According to r²SCAN+rVV10, PoO(OH)₂ in P2₁2₁2₁, No. 19 has a theoretical Eg^dir of 3.75 eV and a theoretical fundamental gap including spin–orbit effects of 2.70 eV.